Simulation summary

CaCu3O4 in Cmmm / r2SCAN / magnetic moment per atom 0.00 μB/atom
Ba2Ge in Pnma / r2SCAN / magnetic moment per atom 0.00 μB/atom
C15 YbCo2 / PBEsol (remark: doubtful) / magnetic moment per atom 0.89 μB/atom
zinc-blende copper(I) fluoride / r2SCANh / magnetic moment per atom 0.00 μB/atom
Fe3GaAl in R-3m / r2SCAN / magnetic moment per atom 1.29 μB/atom
TiZnSb in P4/nmm / r2SCAN / magnetic moment per atom 0.11 μB/atom
MnCoFe6Pd2Ni2 in Pm, 1 + 1 superlattice / OFR2 / magnetic moment per atom 1.86 μB/atom
Fe2Pt in C2/m / r2SCAN / magnetic moment per atom 2.11 μB/atom
Ba4ZrNb9O18 in I4/mmm / r2SCAN / magnetic moment per atom 0.00 μB/atom
UGeO4 in I41/a, (001) surface, 8.2 Å film / PBEsol+SOC / magnetic moment per atom 0.27 μB/atom
Ba2FeTaO6 in Fm-3m, on the lattice of Ba2AlTaO6 / PBEsol / magnetic moment per atom 0.48 μB/atom
C2H8Cl2N4NiS2 in Cc / r2SCAN+rVV10 / magnetic moment per atom 0.11 μB/atom
L12 FePd3, at 10 GPa / MS-PBEl / magnetic moment per atom 1.11 μB/atom; vs expt.: FePd3 (Cu3Au type (L1_2), Pm-3m) at ambient pressure: saturation moment per atom 0.975 μB
ScZr2Nb12 in I4/mmm / r2SCAN (remark: the magnetic order is undecided) / magnetic moment per atom 0.09 μB/atom
UCoGe in Pnma, (0 1 0) face, 4.3 Å film / PBEsol / magnetic moment per atom 0.21 μB/atom
CaNi4O8 in R-3m, +1.5% biaxial strain in the (0001) plane / PBEsol / magnetic moment per atom 0.14 μB/atom
Y2Hf2Mo7O28 in C2/c / r2SCAN / magnetic moment per atom 0.00 μB/atom
Ba8PdN2 in C2/m / r2SCAN+rVV10 / magnetic moment per atom 0.04 μB/atom
TlCu2SbS4 in P3_121 / HSE06 / magnetic moment per atom 0.00 μB/atom
Sr2Rh3Cu in R-3m / r2SCAN / magnetic moment per atom 0.00 μB/atom
Ba3YInSb4 in P6_3mc / r2SCAN / magnetic moment per atom 0.00 μB/atom
RbMnNpBr6 in P-31c / r2SCAN+U / magnetic moment per atom 0.00 μB/atom
KMg3Pd(AsO4)3 in C2/c / r2SCAN / magnetic moment per atom 0.00 μB/atom
BiFeO4 in I41md / r2SCAN+U / magnetic moment per atom 0.00 μB/atom